Computed values

compound  space group  method  largest long-lived d-shell local moment in the paramagnetic state [μB]  largest instantaneous d-shell magnetic moment [μB]
GaMnO3  P6_3/mmc  PBEsol+DMFT  3.935  4.005